CrNi4Cu in P4/mmm
functional: r2SCAN
mean Cr Bader volume: 10.3 Å³
mean Ni Bader volume: 11.2 Å³
mean Cu Bader volume: 10.8 Å³

Ca2SnBr6 in P-31m
functional: r2SCAN+rVV10
mean Ca Bader volume: 13.8 Å³
mean Sn Bader volume: 23.6 Å³
mean Br Bader volume: 40.2 Å³

Ta-Cr-Ru compound Ta5CrRu4 in P4/mmm
functional: r2SCAN
mean Ta Bader volume: 14.0 Å³
mean Cr Bader volume: 12.5 Å³
mean Ru Bader volume: 18.2 Å³

cesium iridium antimonide CsIr2Sb2 in I4/mmm
functional: r2SCAN+rVV10
mean Cs Bader volume: 35.0 Å³
mean Ir Bader volume: 22.6 Å³
mean Sb Bader volume: 28.1 Å³